Computed values

| compound | space group | case | functional | net magnetic moment [μB per atom] |
|---|---|---|---|---|
| K<sub>3</sub>Be<sub>2</sub>F<sub>8</sub> | R-3m, rhombohedral | - | r²SCAN | 0.08 |
| CaGeN | P4/nmm, tetragonal | - | HSE | 0.00 |
| LiHgPu<sub>2</sub>O<sub>8</sub> | Cmmm, orthorhombic | - | r2SCAN+U | 0.25 |
| CePtIn<sub>3</sub> | I4mm, tetragonal | - | DFT-LDA | 0.14 |
| Rb<sub>2</sub>WO<sub>3</sub>(SeO<sub>3</sub>) | Pnma, orthorhombic | - | HSE | 0.00 |
| HfAs | Cmcm, orthorhombic | - | rev-vdW-DF2 | 0.00 |
| BaSrRu<sub>2</sub>O<sub>6</sub> | Imm2, orthorhombic | uniaxial [001] strain of +0.75% | HSE | 0.40 |
| PdV<sub>4</sub>Se<sub>8</sub> | F-43m, cubic | - | r²SCAN | 0.52 |
| VMn3Ir4 | Pmmm | - | r²SCAN | 0.00 |
| Ba<sub>2</sub>ZnTeO<sub>6</sub> | Fm-3m, cubic | - | HSE | 0.00 |
| tetragonal Co2DySi2 | I4/mmm, no. 139 | - | HISS | 1.01 |
| Mn3GeO4 | Pmn21 | - | r2SCAN+U | 0.00 |